- La2RhCu [#11]: r²SCAN ε″(633 nm) 19
- interface between Pt(111) and MgSiN2(100) (β-NaFeO2 type): r2SCAN+rVV10 vertical distance across the interface 2.10 Å
- Tl3InNp2S6 [C2/m]: r2SCAN+rVV10 Bader partial charge averaged over Tl sites 0.59 e, Bader partial charge averaged over In sites 1.41 e, Bader partial charge averaged over Np sites 1.88 e, Bader partial charge averaged over S sites -1.16 e
- V2WTa2 [#166], on the lattice of V2WMo2: r²SCAN mean nearest-neighbour distance 2.636 Å, Ta-site bond length averaged over the 8 nearest neighbours 2.678 Å
- ThSc3Ru4 [#166]: r²SCAN minimum Sc–Ru interatomic distance 2.68 Å, minimum Th–Ru interatomic distance 2.84 Å
- SiGe(110) [F-43m] covered by GaSb(110) [F-43m]: r2SCAN+rVV10 ideal work of separation 1.47 J/m², minimum interfacial distance 2.37 Å, interface dipole -0.501 eV
- C5H9N3 [P212121]: r2SCAN+rVV10 ⟨V_Bader⟩(C) 8.8 Å3, ⟨V_Bader⟩(H) 5.4 Å3, ⟨V_Bader⟩(N) 14.1 Å3
- Cs4Sr3F10 [#139]: r²SCAN electron effective mass m_n* (density of states) 0.54 m_0, effective density of states in the conduction band at 300 K 1e+19 cm⁻³, energy offset of the second conduction band from the first 0.42 eV, density of states effective mass of holes 36 m_0, N_v at 300 K 5.3e+21 cm⁻³, valence-band separation E_v1 − E_v2 0.01 eV
- Cs2Te5 [#63]: r2SCAN with spin–orbit coupling (remark: The undoped crystal's own electrons and holes change the coefficient by 10 μV/K or more up to 10¹⁸ per cm³ at 600 K and up to 10¹⁹ at 900 K, and the second set's often at heavier doping and lower temperature too. Those values, of which some even have their sign reversed, hang on the gap, and on giving electrons and holes the same relaxation time. r2SCAN usually makes a gap too narrow. HSE06 gives these bands a gap of 0.83 eV) Seebeck coefficient S of the undoped material at 300 K -196 uV/K, Seebeck coefficient S of the undoped material at 600 K -158 uV/K, Seebeck coefficient S of the undoped material at 900 K -177 uV/K
- Rb4GeSe4 [#137]: r2SCAN+rVV10 shifted to the HSE06 gap refractive index extrapolated to infinite wavelength 1.98, optical permittivity ε_opt 3.93, real part of the complex refractive index at 589 nm 2.08, long-wavelength birefringence 0.020, Δn at 589 nm 0.023, Abbe number V_d 12
- a-Co-B-W (16 at.% B and 14 at.% W, balance Co): r²SCAN (remark: a learned potential made the glass) ρ 10.7 g/cm^3
- Ga2O3(100) [C2/m] covered by Ti(10-10) [P6_3/mmc]: r2SCAN+rVV10 (remark: this method failed a lab check: work of separation) ideal work of separation 2.19 J/m²
- Ba5Ru2O9Br2 [#194]: r2SCAN and HSE06 wavenumber ν̃ of the most intense IR line 614 cm⁻¹, maximum IR mode intensity 5526 km/mol, total integrated IR intensity 12141 km/mol, maximum polar LO phonon wavenumber 758 cm⁻¹
- Na4InBr5, (100) film, about 14 Å thick ({310} on the underlying cubic axes): HSE calculated band-gap energy 2.77 eV
- vanadium monosulfide [#187]: r²SCAN DOS at the Fermi level 0.72 per eV per atom
- BaPrSn2S6 [#26]: r²SCAN enthalpy of formation -1.40 eV/atom